Simulation summary

We ran r²SCAN on RuV₂ (103) [I4/mmm, #139] and found that its surface energy is 2.99 J/m2.
We ran r²SCAN on the (001) surface of BaHf2O5 [C2/m] (ending in half a plane of Ba over O) and found that its surface energy is 0.89 J/m2.
We ran HSE12s on AlLa₂Mg (110) [Fm3̄m, #225] (8.1 Å thick film) (remark: doubtful: it includes the strain energy of another functional's geometry) and found that its surface energy is 0.90 J/m2.
When Co₄Mo₃MgGe₄ (111) [I4̄2m, #121] (treated as non-magnetic) is calculated with r²SCAN+rVV10 (remark: may be polar), the surface energy is 2.66 J/m2.
When InBiO₃ (010) [Pna2₁, #33] (8.4 Å thick film) is calculated with HSE06, the surface energy is 0.82 J/m2.
We ran r²SCAN on ScTm₇Pb₁₆Sb₈O₄₈ (111̄) [C2, #5] and found that its surface energy is 0.84 J/m2.
When the (131) surface of ZrGe2 [Cmcm] is calculated with r²SCAN, the surface energy is 1.27 J/m2.
When BiY₄Te₃ (100) [I4/mmm, #139] is calculated with r²SCAN+rVV10, the surface energy is 0.62 J/m2.
When the (0001) surface of CdO [P63/m] (7.4 Å film) is calculated with PET-OMat-S (machine-learned potential), the surface energy is 0.55 J/m2. Measurements on CdO (Fm-3m) find a mean surface energy of 0.5 J/m² (rough surface enthalpy from heat of dissolution of powder, heat of solution calorimetry).
When Ti₂CN (101̄1) [R3̄m, #166] (outermost layer a half layer of N, subsurface Ti) is calculated with r²SCAN, the surface energy is 2.75 J/m2.
We ran HSE06 on Zr₂Hf₂N₃ (001) [C2/m, #12] (10.8 Å thick film) (remark: doubtful: it includes the strain energy of another functional's geometry) and found that its surface energy is 2.00 J/m2.
We ran r²SCAN on Cu₂SiSe₃ (100) [Cmc2₁, #36] (11.5 Å thick film) and found that its surface energy is 0.22 J/m2.